DFT results

Task: estimate the r2SCAN result for the PdU₂S₄(011) surface (space group Fdd2) (outermost layer S, subsurface Pd, from the bulk band edges).
Answer: surface electron affinity χ 4.89 eV

Task: estimate the HSE06 result for the ordered In₀.₅Al₀.₅Sb(110) surface (space group I-42d) (outermost layer Sb, subsurface InAl, from the bulk band edges).
Answer: surface electron affinity χ 3.69 eV